## tetragonal BaTcCl6 (I-4, no. 82)
r2SCAN+rVV10 results
net magnetic moment: 0.00 μB per atom